{"formula": "La6TeSe3S2", "sg": "C2/m", "xc": "r2SCAN+rVV10", "cell volume [Å³]": 674.2, "number of atoms in the cell": 24}
{"formula": "ZrSn2Se6", "sg": "C2/m", "xc": "rev-vdW-DF2", "unit cell volume (18 atoms) [Å³]": 469.5}
{"formula": "CdZnSe2", "sg": "P63mc", "xc": "Stillinger-Weber (force field)", "cell volume [Å³]": 200.5, "number of atoms in the cell": 8, "volume per atom [Å³]": 25.07}
{"formula": "CuNb3O8", "sg": "C2/c", "xc": "PBEsol", "unit cell volume (48 atoms) [Å³]": 547.8}
{"formula": "Ti4Mn4Al", "sg": "P3m1", "xc": "r2SCAN", "cell volume [Å³]": 127.1, "number of atoms in the cell": 9}
{"formula": "Sc2InN3", "sg": "P-3m1", "xc": "SevenNet-l3i5 (machine-learned potential)", "conventional cell volume [Å³]": 72.20, "number of atoms in the cell": 6}
{"formula": "Ta4SnC2As", "sg": "P-6m2", "xc": "PBEsol", "unit cell volume [Å³]": 117.3, "number of atoms in the cell": 8}
{"formula": "VTaO4", "sg": "P-4m2", "xc": "CHGNet 0.3.0 (machine-learned potential)", "volume of the conventional unit cell [Å³]": 63.07, "number of formula units Z": 1, "volume per atom [Å³]": 10.51}
{"formula": "CuV2O6", "sg": "P-1", "xc": "r2SCAN+U", "unit cell volume [Å³]": 109.5, "number of formula units Z": 1}
{"formula": "Sc2Rh6B", "sg": "Fm-3m", "xc": "r2SCAN", "unit cell volume [Å³]": 505.1, "number of atoms in the cell": 36, "volume per atom [Å³]": 14.03}
{"formula": "CoSi", "sg": "P6_3/mmc", "xc": "revPBE", "volume of the conventional unit cell [Å³]": 60.21, "number of formula units Z": 2}
{"formula": "Al2B2AsP3", "sg": "Pm", "xc": "SevenNet-l3i5 (machine-learned potential)", "unit cell volume [Å³]": 129.2, "number of atoms in the cell": 8, "volume per atom [Å³]": 16.15}
{"formula": "BaSrTiO4", "sg": "C2/m", "xc": "r2SCAN", "volume of the unit cell (28 atoms) [Å³]": 463.1, "volume per atom [Å³]": 16.54}
{"formula": "MgCdS2", "sg": "P4/mmm", "xc": "PBEsol", "volume of the unit cell [Å³]": 74.97, "number of formula units Z": 1}
{"formula": "La2ZnPtO6", "sg": "R-3", "xc": "PBEsol", "unit cell volume (hexagonal axes) [Å³]": 369.9, "number of formula units Z": 3}
{"formula": "Ga4AlBP6", "sg": "P3m1", "xc": "r2SCAN", "cell volume (Z = 1) [Å³]": 226.5}
{"formula": "SnMoS3Te", "sg": "P3m1", "xc": "HSE06+D3(BJ)", "conventional cell volume (Z = 1) [Å³]": 126.4}
{"formula": "HfZrNiGa3", "sg": "R3m", "xc": "SevenNet-0 (machine-learned potential)", "unit cell volume (hexagonal axes) [Å³]": 290.6, "number of formula units Z": 3}
{"formula": "SrPa2S6", "sg": "P-31m", "xc": "r2SCAN+rVV10", "conventional cell volume [Å³]": 255.4, "number of atoms in the cell": 9, "volume per atom [Å³]": 28.38}
{"formula": "MgTeSe4", "sg": "P2/c", "xc": "PET-OMat-S (machine-learned potential)", "conventional cell volume [Å³]": 333.4, "number of atoms in the cell": 12}
{"formula": "NbP", "sg": "Fm-3m", "xc": "PBEsol", "unit-cell volume [Å³]": 126.6, "number of formula units Z": 4}
{"formula": "BeAg2SiSe4", "sg": "I-4", "xc": "PET-OMat-S (machine-learned potential)", "cell volume V (Z = 2) [Å³]": 366.2}
{"formula": "CoNi3Si8", "sg": "I4/mmm", "xc": "r2SCAN", "cell volume V [Å³]": 305.5, "number of formula units Z": 2}
{"formula": "ZrSnTe4", "sg": "P2/m", "xc": "PBE+D3(BJ)", "cell volume V (Z = 1) [Å³]": 182.9}